DFT results

1. Pd₃PtSb (C2/m): DFT-r2SCAN unscreened Drude ħω_p 4.61 eV, lowest of the three principal unscreened plasma energies 3.47 eV, negative of the ratio of the real to the imaginary part of the permittivity at 633 nm 0.34, solar-weighted absorptance of an optically thick sample 36 %, VLT (10 nm film) 28 %, width of the photon-energy range with hyperbolic dispersion 0.00 eV
2. Sr₂Sb₂O₅ (Pnma): DFT-HSE06 calculated bandgap 3.09 eV
3. eta-TiNi3 (P63/mmc): BEEF-vdW bulk elastic modulus 184 GPa
4. Sr₂PtAuAl₄ (Amm2): DFT-r2SCAN Sr-4d N(EF) per eV per Sr atom 0.52, Pt-5d N(EF) per eV per Pt atom 0.18, Au-5d N(EF) per eV per Au atom 0.073, Al-3p N(EF) per eV per Al atom 0.41
5. LaIrIn₂ (Cmcm): DFT-r2SCAN stiffness matrix element C11 138 GPa, stiffness matrix element C12 65.5 GPa, stiffness matrix element C13 93.2 GPa, stiffness matrix element C22 130 GPa, stiffness matrix element C23 65.8 GPa, stiffness matrix element C33 104 GPa
6. MgHg₃S₂Te₂ (Amm2), in the unit cell of CdHg₃S₂Te₂: DFT-r2SCAN (remark: doubtful: the gap is so narrow that the bands may be crossed or inverted) calculated direct gap Eg,dir 0.048 eV
7. Ta₃CuAl₂C (Fd3̄m): DFT-r2SCAN ħω_p 2.14 eV, root-mean-square Fermi velocity 2.55 ×10⁵ m/s, ρ0λ product 31.1 ×10⁻¹⁶ Ω m²
8. B1 YN, +0.5% (001) biaxial strain: DFT-r2SCAN total energy per atom referenced to zero strain 0.852 meV per atom, mean in-plane stress σ∥ (positive = tensile) 1.833 GPa
9. LaNi₄Au (P6̄m2): DFT-r2SCAN shear modulus μ 51.6 GPa, Young's modulus E 138 GPa, lateral contraction ratio ν 0.34, calculated density 10.2 g/cc, K 139 GPa, universal elastic anisotropy index 0.24
10. Sc₆PtGa₂ (Immm): DFT-r2SCAN magnetization M 0.07 μ_B/atom
11. BiInO₃ (C2/c): DFT-r2SCAN avg. Bader charge (Bi) 1.87 e, avg. Bader charge (In) 1.97 e, avg. Bader charge (O) -1.28 e
12. ZrAu₆Ag (C2/m), V_Ag⁰ defect, supercell of 32 atoms: DFT-r2SCAN average nearest-neighbor outward relaxation at the defect site -0.046 Å, maximum displacement of a host atom from its unrelaxed position 0.087 Å